[r2SCAN with the gap of HSE06, with independent particles] BiNbO4 (bismuth niobium oxide) (#15): maximum refractive index over all polarization directions at a wavelength of 450 nm = 2.73